ordered Mg0.8Zn0.2O (space group C2/m), substitutional Al impurity at the Mg site (Al_Mg), site 4i at 0.2 0 0.8; DD-RSH-CAM; (+/0) charge transition level above the VBM: 7.26 eV; (+/0) charge transition level below the CBM: 0.04 eV
SrPTe3 (space group P21/c), N on P's site; HSE06 (remark: further charges may be stable); (2+/0) charge transition level above the VBM: 0.30 eV; (2+/0) charge transition level below the CBM: 1.55 eV; (0/2-) charge transition level above the VBM: 1.42 eV; (0/2-) charge transition level below the CBM: 0.43 eV
AgAuO2 (space group P21/c), Ag vacancy; r2SCAN with HSE06 band edges; (0/-) charge transition level above the VBM: 0.12 eV; (0/-) charge transition level below the CBM: 1.69 eV
ferroelectric LiTaO3 (space group R3c), interstitial O; r2SCAN with HSE06 band edges; (+/0) charge transition level above the VBM: 1.52 eV; (+/0) charge transition level below the CBM: 3.86 eV; (0/2-) charge transition level above the VBM: 2.79 eV; (0/2-) charge transition level below the CBM: 2.59 eV
ordered CuBSe0.5S1.5 (space group C2), substitutional F impurity at the Se site (F_Se); r2SCAN with HSE06 band edges; (+/0) charge transition level above the VBM: 1.53 eV; (+/0) charge transition level below the CBM: 1.04 eV; (0/-) charge transition level above the VBM: 1.82 eV; (0/-) charge transition level below the CBM: 0.75 eV; (-/2-) charge transition level above the VBM: 2.39 eV; (-/2-) charge transition level below the CBM: 0.18 eV
HfSiO4 (space group I41/amd), interstitial H; PBE0; (+/-) charge transition level above the VBM: 5.14 eV
RbAuBr4 (space group P21/c), Au vacancy (V_Au); r2SCAN+rVV10 with HSE06 band edges; (+/0) charge transition level above the VBM: 1.41 eV; (+/0) charge transition level below the CBM: 1.03 eV; (0/-) charge transition level above the VBM: 1.67 eV; (0/-) charge transition level below the CBM: 0.77 eV
hexagonal perovskite Ba5Ta4O15, O self-interstitial (O_i); r2SCAN with HSE06 band edges; (4+/3+) charge transition level above the VBM: 0.40 eV; (4+/3+) charge transition level below the CBM: 4.12 eV; (3+/2+) charge transition level below the CBM: 3.86 eV; (2+/+) charge transition level above the VBM: 1.02 eV; (2+/+) charge transition level below the CBM: 3.51 eV
β-AgVO3 (space group Cm), substitutional Mo impurity at the vanadium site (Mo_V), site 2a at 0.42 0 0.64; DD-RSH-CAM (remark: further charges may be stable); (+/0) charge transition level above the VBM: 1.99 eV; (+/0) charge transition level below the CBM: 1.76 eV
YSnF7 (space group P21/c), substitutional Sb impurity at the Sn site (Sb_Sn); r2SCAN with HSE06 band edges; (+/-) charge transition level above the VBM: 5.20 eV; (+/-) charge transition level below the CBM: 2.46 eV
Ba8In8O19 (space group Cm), H in an interstitial position (H_i); r2SCAN with HSE06 band edges; (+/-) charge transition level above the VBM: 1.82 eV
Ba2TiSi2O8 (space group P4bm), substitutional Al impurity at the Ti site (Al_Ti); HSE06; (3+/2+) charge transition level above the VBM: 0.48 eV; (3+/2+) charge transition level below the CBM: 5.37 eV
alpha-Al2O3 (space group R-3c), C-C pair (C_Al–C_O); r2SCAN (remark: the host may rearrange around C_Al–C_O(+4); a level of C_Al–C_O may be missing); (4+/3+) charge transition level above the VBM: 0.56 eV
scheelite-type CaMoO4 (space group I41/a), Nb on Mo's site; DD-RSH-CAM (remark: further charges may be stable); (+/-) charge transition level above the VBM: 2.54 eV; (+/-) charge transition level below the CBM: 4.27 eV
AlSiP3 (space group Pnma), interstitial H; r2SCAN with HSE06 band edges; (+/-) charge transition level above the VBM: 0.72 eV; (+/-) charge transition level below the CBM: 0.15 eV
orthorhombic-I ZrO2 (space group Pbca), N on O's site, site 8c at 0.0 0.02 0.74; HSE06 (remark: further charges may be stable); (3+/+) charge transition level above the VBM: 1.75 eV; (3+/+) charge transition level below the CBM: 3.63 eV; (+/-) charge transition level above the VBM: 1.77 eV; (+/-) charge transition level below the CBM: 3.61 eV
Ca2Ge7O16 (space group P-4b2), O self-interstitial (O_i); r2SCAN with HSE06 band edges; (2+/+) charge transition level above the VBM: 0.92 eV; (2+/+) charge transition level below the CBM: 4.13 eV; (+/0) charge transition level above the VBM: 1.69 eV; (+/0) charge transition level below the CBM: 3.37 eV; (0/2-) charge transition level above the VBM: 2.90 eV; (0/2-) charge transition level below the CBM: 2.16 eV
monoclinic Ga2O3, C-Ge pair (C_O–Ge_Ga); PBE0; (+/0) charge transition level above the VBM: 3.45 eV; (0/-) charge transition level above the VBM: 3.81 eV
YScO2Se (space group P21/m), Se vacancy (V_Se); r2SCAN with HSE06 band edges (remark: further charges may be stable); (2+/+) charge transition level above the VBM: 1.60 eV; (2+/+) charge transition level below the CBM: 1.65 eV; (+/0) charge transition level above the VBM: 2.35 eV; (+/0) charge transition level below the CBM: 0.90 eV
Ag3Sn2Si3P6 (space group I-43m), Sn vacancy (V_Sn); HSE06 (remark: further charges may be stable); (0/-) charge transition level above the VBM: 0.02 eV; (0/-) charge transition level below the CBM: 0.49 eV; (-/2-) charge transition level above the VBM: 0.10 eV; (-/2-) charge transition level below the CBM: 0.42 eV
Ca3Al2As4 (space group C2/c), As vacancy (V_As), site 8f at 0.15 0.09 0.94; HSE06 (remark: further charges may be stable); (+/0) charge transition level above the VBM: 1.08 eV; (+/0) charge transition level below the CBM: 0.65 eV; (0/-) charge transition level above the VBM: 1.26 eV; (0/-) charge transition level below the CBM: 0.47 eV; (-/3-) charge transition level above the VBM: 1.68 eV; (-/3-) charge transition level below the CBM: 0.05 eV
Ca4GeN4 (space group P21/c), N-on-Ge antisite (N_Ge); HSE06; (+/-) charge transition level above the VBM: 1.75 eV; (+/-) charge transition level below the CBM: 0.71 eV; (-/2-) charge transition level above the VBM: 2.33 eV; (-/2-) charge transition level below the CBM: 0.12 eV
Al2Se3 (space group Cc), substitutional Mn impurity at the Al site (Mn_Al), site 4a at 0 0.07 0; r2SCAN with HSE06 band edges; (+/0) charge transition level above the VBM: 0.18 eV; (+/0) charge transition level below the CBM: 2.71 eV; (0/-) charge transition level above the VBM: 0.63 eV; (0/-) charge transition level below the CBM: 2.26 eV
ordered Hf0.5Zr0.5O2 (space group Pc), substitutional La impurity at the Hf site (La_Hf), an ordered alloy; r2SCAN (remark: the host may rearrange around La_Hf(+1); the host may rearrange around La_Hf(+2)); (2+/+) charge transition level above the VBM: -0.23 eV